triclinic Pd2Ni13 (space group P-1)
functional: DFT-HSE06
theoretical energy band gap: 0.00 eV

monoclinic Sr2PtO2H2S2 (space group C2/m)
functional: DFT-HSE06
theoretical energy band gap: 1.91 eV

Y3Ga5O12 (space group Ia-3d), on the r2SCAN structure
functional: G₀W₀@PBE
theoretical energy band gap: 5.70 eV
experiment: band gap = 6.6 eV (garnet, 298 K)

Ba2Ga3Si3In2 (space group C2)
functional: DFT-PBEsol
theoretical energy band gap: 0.00 eV

tetragonal Rh2YB2C (space group I4/mmm), pressure: 10 GPa
functional: TM
theoretical energy band gap: 0.00 eV

tetragonal PdFeSb (space group P4/nmm), up-down-up-down spin configuration
functional: DFT-HSE06
theoretical energy band gap: 0.00 eV

tetragonal TiZnCu2Te4 (space group P-42m)
functional: HSE06+D3
theoretical energy band gap: 1.20 eV

Ni6SiSb (space group P4/mmm)
functional: DFT-r2SCAN
theoretical energy band gap: 0.00 eV

alunite (KAl3S2O14H6)
functional: DFT-HSE06
theoretical energy band gap: 7.77 eV

orthorhombic strontium stannate (space group Pnma)
functional: DFT-HSE06
theoretical energy band gap: 3.54 eV
experiment: optical gap = 4.06 eV (perovskite)

O3-type sodium chromite
functional: r2SCAN+U
theoretical energy band gap: 3.35 eV

orthorhombic Pt2Ba3Sb3 (space group Cmcm)
functional: r2SCAN+rVV10
theoretical energy band gap: 0.00 eV

orthorhombic AgSc (space group Cmcm)
functional: DFT-HSE06
theoretical energy band gap: 0.00 eV

LaPS (space group Pnma), +3% uniaxial strain along [100]
functional: r2SCANh
theoretical energy band gap: 0.89 eV

monoclinic VMgCaO4F (space group C2/c)
functional: GW (G₀W₀@r2SCAN)
theoretical energy band gap: 6.64 eV

ScCrO3 (space group Pnma), (001) surface, 7.5 Å film
functional: HISS
remark: not the ground state
theoretical energy band gap: 4.39 eV

CuCdVO4 (space group Cmcm)
functional: LDA+U
theoretical energy band gap: 1.62 eV

CaMgAsCl (space group R-3m), at 3 GPa
functional: HSE06+D3
theoretical energy band gap: 2.65 eV

trigonal ZnCd5SSe5 (space group P3m1), -2% (0001) biaxial strain
functional: DFT-HSE06
theoretical energy band gap: 1.50 eV

triclinic AuFeCl5 (space group P-1)
functional: DFT-HSE06
theoretical energy band gap: 0.65 eV

double perovskite barium lutetium tantalate
functional: DFT (LDA)
theoretical energy band gap: 3.25 eV

Y2Zr5O13 (space group P-1)
functional: DFT-r2SCAN
theoretical energy band gap: 4.46 eV

monoclinic Np3NiTl2O12 (space group C2/m)
functional: DFT-HSE06
theoretical energy band gap: 2.50 eV

cubic SnMn3 (space group Pm-3n)
functional: DFT-HSE06
remark: not the ground state
theoretical energy band gap: 0.00 eV
experiment: SnMn3 (P63/mmc): band gap = 0 eV (a metal, no gap)

tetragonal Cu4Ni2Y (space group I4/mmm)
functional: HISS
theoretical energy band gap: 0.00 eV

trigonal SnCdS (space group P3m1), +2.4% (0001) biaxial strain
functional: HSE12s
theoretical energy band gap: 0.00 eV

CuPt-ordered In0.5Ga0.5Sb
functional: DFT-HSE06
theoretical energy band gap: 0.16 eV
experiment: In0.5Ga0.5Sb (alloy, F-43m): band gap = 0.43 eV

Na2PoO2(OH)4 (space group C2/c)
functional: DFT-HSE06
theoretical energy band gap: 3.17 eV

hexagonal ZnTi2 (space group P-62m), at the lattice parameters of Ti2Al
functional: HSEsol
theoretical energy band gap: 0.00 eV

triclinic CdBr2Cl3 (space group P1)
functional: DD-r2SCANH with spin-orbit coupling
theoretical energy band gap: 3.26 eV

monoclinic CoCu2Br5 (space group Cm)
functional: DFT-HSE06
theoretical energy band gap: 0.25 eV

tetragonal BiCdBaF (space group P4/nmm)
functional: DFT-r2SCAN
theoretical energy band gap: 0.48 eV